First-principles data

Ba2TbO3Cl (P4/nmm)
functional: r2SCAN meta-GGA
cell volume per atom: 20.7 Å^3/atom

VCoSb (F-43m), double counting: fixed, bands: pbesol, kelvin: 600
functional: PBEsol+DMFT at 600 K with a fixed double counting, paramagnetic
calculated paramagnetic-phase band gap from dynamical mean-field theory: 0.0 eV
effective mass enhancement from dynamical mean-field theory: 1.90
electronic specific heat coefficient γ per formula unit from dynamical mean-field theory: 44.2 mJ/(mol K²)
maximum persistent local magnetic moment along one axis in the paramagnetic state (DMFT): 1.20 μ_B
largest equal-time local moment ⟨m_z²⟩^(1/2) from dynamical mean-field theory (DMFT): 2.20 μ_B

Ca2Pd2Cu (Immm)
functional: r2SCAN meta-GGA
optical reflectivity R at 450 nm: 46 %
optical reflectivity R at 550 nm: 46 %
optical reflectivity R at 633 nm: 50 %
optical reflectivity R at 650 nm: 51 %

Sr2(CN2)BrCl (Cm)
functional: r2SCAN meta-GGA
cell volume per atom: 22.2 Å^3/atom

DyCdInCl6 (P-31c)
functional: r2SCAN+rVV10
avg. Bader vol. (Dy): 15.2 Å³
avg. Bader vol. (Cd): 15.9 Å³
avg. Bader vol. (In): 31.2 Å³
avg. Bader vol. (Cl): 33.5 Å³

D022 HfGa3 (I4/mmm)
functional: PBEsol + spin-orbit coupling
phonon energy at 50% accumulation of the 77 K electrical resistivity: 13 meV

Ba2MgBiAs (Cmc2_1)
functional: r2SCAN+rVV10
shear modulus μ: 20.3 GPa
elastic modulus: 50.9 GPa
Poisson coefficient: 0.26
calculated density: 5.38 g cm⁻³
bulk modulus: 34.4 GPa
universal anisotropy: 0.47

CsRbSn2O3 (R-3m), ε_biax = -0.8% in the (10-10) plane
functional: HISS
cell volume per atom: 24.3 Å^3/atom

CuAlSiSe4 (I-4)
functional: r2SCAN meta-GGA
copper 3d occupation number per atom: 9.8
VBM-referenced center of mass of the occupied Cu 3d partial DOS: -1.17 eV
aluminum 3p occupation number per atom: 1.7
silicon 3p occupation number per atom: 2.3
selenium 4p occupation number per atom: 4.6
VBM-referenced center of mass of the occupied Se 4p partial DOS: -3.07 eV

Mg2Ta2O7 (C2/m)
functional: HSEsol
calculated minimum direct band gap: 5.739 eV
directionally averaged hole effective mass (harmonic mean): 1.493 m_0

yttrium calcium oxyborate (Cm), at a temperature of 300 K
functional: r2SCAN meta-GGA
50% thermal conductivity accumulation frequency at 100 nm grain size: 104 cm^-1
90% thermal conductivity accumulation frequency at 100 nm grain size: 291 cm^-1

barium metaphosphate (P2_1/c), neutral Ba vacancy (VBa), under barium-rich conditions
functional: r2SCAN meta-GGA
unrelaxed E_form: 13.41 eV
change in net magnetic moment: 2 μ_B

CuHg2BS4 (I-4), S on the Hg site (SHg), Wyckoff 2c, x = 0, y = 0.5, z = 0.25, in the chemical potential limit that most favors the defect
functional: r2SCAN with HSE06 band edges
remark: further charges may be stable
formation energy (charge 0, Fermi level at VBM): 1.44 eV

CrGaSe3 (Cmc2_1), atomically thin sheet, 1 monolayer
functional: SOGGA
surface electron affinity (EA): 4.82 eV

sodium tetraiodoindate (010) surface (P2_1/c), outermost layer 2 I (out of 3 I), subsurface I, In, I (out of 3 I) and 2 Na, from the bulk band edges
functional: HSE06 hybrid DFT
surface ionization potential: 7.12 eV

EuFe2B6 (Immm)
functional: r2SCAN meta-GGA
magnetic moment per atom: 0.00 Bohr magnetons per atom